Simulation summary

Compound, Space group, Case, Method, Remark, Result, experiment
Ti2TaC, "C2/m, monoclinic", -, r2SCAN meta-GGA, -, density 8.41 g/cm³; energy above competing phases 84 meV/atom; cohesive energy 6.72 eV/atom; states at Fermi level 0.84 per eV per atom, -
C8H32B6CrO2, "P2_1/c, monoclinic", -, r2SCAN+rVV10, "not the ground state; doubtful: the run may have ended in a false, metastable or unconverged electronic or spin state", density 1.193 g/cm³; shortest distance from Cr to its first shell of neighbours 1.748 Å, -
Cs4Fe5Ge7O24, "P-1, triclinic", -, r2SCAN+U, -, density 3.94 g/cm³; energy above competing phases 28 meV/atom, -
tetragonal CaTiO3, "I4/mcm, tetragonal", -, r2SCAN+rVV10, -, density 4.07 g/cm³; energy above competing phases 19 meV/atom; cohesive energy 6.63 eV/atom, CaTiO3 (Pnma): density 4.1 g/cm³ (293 K)
Cu2ScTe3, "C2/m, monoclinic", -, r2SCAN meta-GGA, -, density 6.08 g/cm³; energy above competing phases 7 meV/atom; cohesive energy 3.75 eV/atom; states at Fermi level 0.39 per eV per atom, -
"amorphous Al2O3–ZnO–P2O5 (47.2 mol% Al2O3, 42.5 mol% ZnO, 10.2 mol% P2O5)", -, -, r2SCAN+rVV10, a learned potential made the glass, density 3.446 g/cm³; Young's modulus 110.649 GPa; mean coordination of the cations 4.290; mean bond length 1.814 Å; formation energy -2.733 eV/atom, -
AlRhO3, "R3c, rhombohedral", spin polarization neglected, r2SCAN+U, -, density 6.18 g/cm³, -
V3NbN4, "I4/mmm, tetragonal", -, r2SCAN meta-GGA, -, density 6.789 g/cm³; mean distance to the nearest neighbour 2.069 Å; lattice constant a 4.203 Å; lattice constant c 8.356 Å; mean distance from the V site to its 6 nearest neighbours 2.091 Å, -
Tm2Pd2In, "P4/mbm, tetragonal", -, r2SCAN meta-GGA, -, density 10.50 g/cm³; energy above competing phases -20 meV/atom; states at Fermi level 0.46 per eV per atom, -
Cu2NiTiO4, "C2/c, monoclinic", -, r2SCAN+U, -, density 5.52 g/cm³; energy above competing phases 4 meV/atom, "Cu2NiTiO4 (CuFeO2 type, R-3m): density 5.48 g/cm³ (X-ray density)"
double perovskite K2LiAlH6, -, +0.8% equibiaxial strain in (001), r2SCAN meta-GGA, -, density 1.654 g/cm³; mean distance to the nearest neighbour 2.004 Å; shortest distance from Li to its first shell of neighbours 2.088 Å; longest distance from Li to its first shell of neighbours 2.141 Å; strain normal to the (001) plane -0.655 %, unstrained K2LiAlH6 (R-3m): density 1.571 g/cm³
ErGa6, "P4/nbm, tetragonal", -, r2SCAN meta-GGA, -, density 7.49 g/cm³; energy above competing phases -5 meV/atom; states at Fermi level 0.16 per eV per atom, -
ZrSi5Ge6, "C222, orthorhombic", -, r2SCAN meta-GGA, -, density 4.073 g/cm³; mean distance to the nearest neighbour 2.430 Å; lattice constant a 5.614 Å; lattice constant b 17.15 Å; lattice constant c 5.652 Å; mean distance from the Zr site to its 4 nearest neighbours 2.626 Å, -
γ-Zn3(PO4)2, -, -, r2SCAN meta-GGA, -, density 4.02 g/cm³; energy above competing phases -16 meV/atom, "Zn3(PO4)2 (monoclinic, C2/c): density 3.83 g/cm³"
CsBi, P21/c, -, r2SCAN+rVV10, -, density 5.89 g/cm³; energy above competing phases -43 meV/atom; cohesive energy 2.20 eV/atom, -
4H hexagonal perovskite BaCrO3, -, -, r2SCAN+U, -, density 6.13 g/cm³, -
Ba2HgSe3, "Pnma, orthorhombic", -, r2SCAN+rVV10, -, density 6.33 g/cm³; energy above competing phases -5 meV/atom; cohesive energy 3.92 eV/atom, -
TiS, "P-6m2, hexagonal", -, r2SCAN meta-GGA, -, density 4.47 g/cm³; energy above competing phases -124 meV/atom; cohesive energy 5.47 eV/atom; states at Fermi level 0.15 per eV per atom, "TiS (hexagonal, P63/mmc): density 4.46 g/cm³ (theoretical density)"
amorphous In2O3-ZnO-SnO2 (molar ratio 38.9:31.9:29.2), -, -, r2SCAN+rVV10, a learned potential made the glass, density 6.643 g/cm³; Young's modulus 108.564 GPa; mean coordination of the cations 5.381; mean bond length 2.109 Å; formation energy -1.728 eV/atom, -
CaSn2O5, Pbam, -, r2SCAN meta-GGA, -, density 5.62 g/cm³; energy above competing phases 36 meV/atom; cohesive energy 5.08 eV/atom, -
La7O5F11, "C2, monoclinic", -, GGA-PBEsol, -, density 6.103 g/cm³; mean distance to the nearest neighbour 2.362 Å; lattice constant a 13.05 Å; lattice constant b 5.720 Å; lattice constant c 9.271 Å; β of the conventional cell 97.17 °, -
Hg2Sb2O7, "Fd-3m, cubic", -, GGA-PBEsol, -, density 8.92 g/cm³; energy above competing phases -40 meV/atom; states at Fermi level 0.02 per eV per atom, -
CuGa3P2Se2, "P-4m2, tetragonal", -, r2SCAN meta-GGA, -, density 4.87 g/cm³; energy above competing phases 8 meV/atom; cohesive energy 3.57 eV/atom, -
BaTi18N18, "Cmmm, orthorhombic", spin polarization neglected, r2SCAN meta-GGA, -, density 5.17 g/cm³; cohesive energy 6.49 eV/atom; states at Fermi level 0.433 per eV per atom, -